ZnS(110) (F$\bar{4}$3m) on a Ta$_3$N$_5$(001) (Cmcm) substrate, coincidence cell 3 / r2SCAN+rVV10 with HSE06 band edges / valence band step from the substrate to the film -0.681 eV / conduction band step from the substrate to the film 0.488 eV
P-4m2 Ga2AsP(001) [zincblende (100)] on F-43m GaP(100), fit 2 / HSE06 hybrid DFT (remark: not checked against measurements) / valence band step from the substrate to the film 0.32 eV / conduction band step from the substrate to the film -0.13 eV
Fm-3m ZrO2(111) on R3m InSe(0001) / r2SCAN+rVV10 with HSE06 band edges / valence band step from the substrate to the film -2.38 eV / conduction band step from the substrate to the film 1.49 eV
I-42d AgAlSe2(101) on I-42d MgGeP2(101), fit 2 / HSE06 hybrid DFT (remark: this method missed its lab check) / valence band step from the substrate to the film -0.38 eV / conduction band step from the substrate to the film -0.15 eV